First-principles data

When CoVZrSi<sub>2</sub> (I-4m2) is calculated with GGA-PBEsol, the unit cell volume (Z = 2) is 143.4 Å³ and the volume per atom is 14.34 Å³. When LiNi<sub>4</sub>Sb (C2/m) is calculated with HSE06, the unit cell volume is 144.1 Å³ and the number of formula units Z is 2. We ran GGA-PBEsol on Al<sub>2</sub>AgRu<sub>2</sub>Ti (Cmmm) and found that its unit cell volume (Z = 2) is 170.0 Å³. When MnW<sub>4</sub>B<sub>5</sub> (Cmcm) is calculated with r²SCAN, the unit cell volume (40 atoms) is 402.0 Å³. When HgAgRb<sub>2</sub>F<sub>6</sub> (I4/mmm) is calculated with r²SCAN, the unit cell volume (20 atoms) is 360.0 Å³. When PbCdLi<sub>2</sub>Br<sub>6</sub> (R3) is calculated with r²SCAN, the unit cell volume (hexagonal axes, 30 atoms) is 841.3 Å³. When rock-salt zirconium carbide (Fm-3m) is calculated with GGA-PBEsol, the unit cell volume (8 atoms) is 101.8 Å³. We ran r²SCAN on BeCdSnGeP4 (I-4) and found that its unit cell volume (Z = 2) is 340.3 Å³. When Al<sub>4</sub>AsN<sub>3</sub> (P3m1) is calculated with PET-OMAD-S (machine-learned potential), the unit cell volume is 103.9 Å³ and the number of formula units Z is 1. When GaNbTiC (R-3m) is calculated with r²SCAN, the unit cell volume (hexagonal axes) is 336.0 Å³ and the number of formula units Z is 6. We ran r²SCAN on HgCu<sub>2</sub>SiO<sub>4</sub> (Pmn2<sub>1</sub>) and found that its unit cell volume is 192.0 Å³ and its number of atoms in the cell is 16. We ran HSE06 on K4Pd(PO4)2 (C2/m) and found that its unit cell volume is 513.9 Å³, its number of atoms in the cell is 30 and its volume per atom is 17.13 Å³.